DFT results

With DFT-r2SCAN, we obtain for Mg2Si [Pnma] a unit cell volume of 233.4 Å³, a number of atoms in the cell of 12 and a volume per atom of 19.45 Å³.
Calculations on hexagonal Ca₂Ge₃Zn₆ [P6̄2m] with DFT-r2SCAN yield a volume of the unit cell (11 atoms) of 204.9 Å³ and a volume per atom of 18.63 Å³.
With r²SCAN+rVV10, we obtain for BeInAsTe [R3m] a volume of the unit cell (hexagonal axes, Z = 12) of 1224 Å³.
Calculations on trigonal Ge₁₃Si₃ [P3m1] with GFN1-xTB (tight binding) yield a volume of the unit cell of 380.9 Å³, a number of formula units Z of 1 and a volume per atom of 23.80 Å³.
With MACE-MPA-0 (machine-learned potential), we obtain for MnAgIn2Se2S2 [Fmm2] a conventional cell volume (32 atoms) of 859.5 Å³.
Calculations on orthorhombic AuBNi [Cmcm] with DFT-r2SCAN yield a volume of the conventional unit cell of 134.8 Å³ and a number of atoms in the cell of 12.
With DFT-PBE, we obtain for trigonal MnReSb₂Yb [P3m1] a unit cell volume of 115.4 Å³, a number of atoms in the cell of 5 and a volume per atom of 23.07 Å³.
With rev-vdW-DF2, we obtain for monoclinic AgCl₄ [C2/m] a unit-cell volume (Z = 4) of 554.0 Å³.
Calculations on orthorhombic CuMgNi [Imma] with DFT-PBEsol yield a cell volume (12 atoms) of 159.4 Å³ and a volume per atom of 13.28 Å³.
Calculations on BaYCuTe3 [P21/m] with r²SCAN+rVV10 yield a unit cell volume of 387.7 Å³ and a number of formula units Z of 2.
With r²SCAN+D3(BJ), we obtain for tetragonal Ga₂GeS [I4̄2d] a volume of the conventional unit cell of 348.0 Å³ and a number of formula units Z of 4.
With DFT-PBE, we obtain for tetragonal B₂CLuNi₂ [I4/mmm] a unit cell volume of 127.3 Å³ and a number of atoms in the cell of 12.